DFT results

Formula; Space group; Method; Result
Nb₃C₂; P4/mbm, No. 127; r2SCAN meta-GGA; cell volume (10 atoms) 121.3 Å³
L10 NiFe; -; MEAM (force field); "cell volume 23.02 Å³; number of formula units Z 1"
ThLaN₂Cl; P3m1, No. 156; r2SCAN meta-GGA; cell volume (Z = 1) 104.8 Å³
BaMgCu2Al2; P-3m1; HISS+SOC; "cell volume 132.3 Å³; number of atoms in the cell 6"
Zn₄La₃Ba; Im3̄m, No. 229; r2SCAN meta-GGA; "cell volume 446.1 Å³; number of atoms in the cell 16; volume per atom 27.88 Å³"
V₃HfP₂; I4mm, No. 107; PET-OMAD-S (machine-learned potential); "cell volume 163.4 Å³; number of atoms in the cell 12"
ScZrNi2SnSb; R3m; r2SCAN meta-GGA; "cell volume (hexagonal axes) 340.4 Å³; number of atoms in the cell 18"
Cu2PdSn; P21/m; MACE-MPA-0 (machine-learned potential); cell volume (Z = 2) 121.2 Å³